Simulation summary

When strontium pyrotantalate (space group Cmc21) is calculated with r²SCAN+rVV10, the unit-cell volume (44 atoms) is 609.0 Å³.

We ran HSE06 hybrid DFT on Ga6N3PAs2 (space group P31m) and found that its unit cell volume (12 atoms) is 196.0 Å³ and its volume per atom is 16.34 Å³.

When In3GaPSbAs2 (space group Pm) is calculated with DFT (PBEsol), the unit cell volume is 220.4 Å³ and the number of formula units Z is 1.

When LaScC2 (space group P2/m) is calculated with r²SCAN+rVV10, the volume of the unit cell is 220.4 Å³ and the number of atoms in the cell is 12.

When Ba2ZnSi2O7 (space group P-421m) is calculated with r²SCAN+U, the cell volume V is 365.0 Å³ and the number of atoms in the cell is 24.

When CsBiS2 (space group R3m) is calculated with r2SCAN meta-GGA, the cell volume V (hexagonal axes, Z = 3) is 369.1 Å³.

We ran r2SCAN meta-GGA on Ta6Rh5Pd (space group Immm) and found that its volume of the conventional unit cell (24 atoms) is 375.8 Å³ and its volume per atom is 15.66 Å³.

We ran r2SCAN meta-GGA on Zr2AuZn (space group P4/mmm) and found that its unit cell volume (4 atoms) is 75.98 Å³ and its volume per atom is 18.99 Å³.